At the r2SCAN level, SnSi3CGe3 (space group Pmm2) shows a volume of the unit cell of 157.7 Å³ and a number of atoms in the cell of 8. According to PET-OMAD-S (machine-learned potential), La2AgSi2 (space group C2/m, monoclinic) has a volume of the unit cell of 461.2 Å³ and a number of formula units Z of 4. At the PBE0 level, Ba17Ca9MnO27 (space group P3m1) shows a volume of the unit cell (54 atoms) of 994.1 Å³. According to PET-MAD-S 1.6 (machine-learned potential), wurtzite GaSb (space group P63mc, hexagonal) has a volume of the unit cell (Z = 2) of 115.7 Å³. According to r²SCAN+U, Sr2CoMnO6 (space group Fm-3m) has a volume of the unit cell (Z = 4) of 454.8 Å³. According to PBEsol, MnAg2 (space group C2/m, monoclinic) has a volume of the unit cell of 189.8 Å³ and a number of formula units Z of 4. At the r²SCAN+rVV10 level, Ba3SiO5 (space group I4/mcm, tetragonal) shows a volume of the unit cell of 591.5 Å³ and a number of atoms in the cell of 36. At the PBE level, VFeNiSi (space group I-4m2, tetragonal) shows a volume of the unit cell (Z = 2) of 91.96 Å³. According to r2SCAN, SnGeSi2O8 (space group Pmmm) has a volume of the unit cell of 112.2 Å³ and a number of atoms in the cell of 12. According to r²SCAN+rVV10, CrTaC2 (space group P4/mmm, tetragonal) has a volume of the unit cell of 41.18 Å³ and a number of formula units Z of 1. According to MACE-MPA-0 (machine-learned potential), CaO3 (space group Aea2, orthorhombic) has a volume of the unit cell (Z = 4) of 200.6 Å³. At the PBEsol level, BGaAlP3 (space group Imm2, orthorhombic) shows a volume of the unit cell of 205.1 Å³, a number of formula units Z of 2 and a volume per atom of 17.10 Å³. At the r2SCAN level, SrCa2N2 (space group P-3m1, trigonal) shows a volume of the unit cell (Z = 1) of 92.25 Å³ and a volume per atom of 18.45 Å³. At the r²SCAN+rVV10 level, LiTlMgTe2 (space group I-4m2, tetragonal) shows a volume of the unit cell of 295.6 Å³ and a number of atoms in the cell of 10. According to N12, PtCoNi (space group P3m1, trigonal) has a volume of the unit cell (6 atoms) of 74.30 Å³. At the r2SCAN level, PdSeS (space group P212121, orthorhombic) shows a volume of the unit cell of 259.3 Å³ and a number of formula units Z of 4.